Computed values

Crystal, Space group, Functional, B0 [GPa]
Nb3Se4, P6_3/m, DFT-r2SCAN, 78
PdPtCuAl, Fmmm, HSEsol, 202